Calculated properties

| crystal | space group | theory | tuned short-range Hartree–Fock exchange fraction [%] | Wannier spread Ω of the orbital used for tuning [Å²] |
|---|---|---|---|---|
| potassium monouranate | I4/mmm, #139 | an optimally tuned hybrid (PBE-based) | 21.0 | 1.22 |